| Crystal | Space group | Functional | States at the Fermi level per eV per atom of its element (Au 5d) | States at the Fermi level per eV per atom of its element (In 5s) | States at the Fermi level per eV per atom of its element (In 5p) | States at the Fermi level per eV per atom of its element (Ga 4s) | States at the Fermi level per eV per atom of its element (Ga 4p) |
|---|---|---|---|---|---|---|---|
| ordered AuIn1.5Ga0.5 | P-4m2 | r2SCAN meta-GGA | 0.065 | 0.076 | 0.29 | 0.089 | 0.33 |